DFT results

Task: estimate the EAM (force field) result for cubic NiCoAl (F-43m, #216).
Answer: unit cell volume 183.1 Å³, number of atoms in the cell 12 and volume per atom 15.26 Å³

Q: What does r2SCAN give for V4TcAs4 (I4/m)?
A: The unit cell volume (18 atoms) is 279.5 Å³ and the volume per atom is 15.53 Å³.

Task: estimate the r²SCAN+U result for Pb2CoTeO6 (P21/c).
Answer: unit cell volume (20 atoms) 258.6 Å³ and volume per atom 12.93 Å³

Q: What does r2SCAN give for InGa3 (Cmcm)?
A: The unit cell volume is 326.1 Å³, the number of formula units Z is 4 and the volume per atom is 20.38 Å³.